r2SCAN+rVV10 run on CuSnS3 in P21/m finished: mean distance from the Sn site to its 4 nearest neighbours = 2.409 Å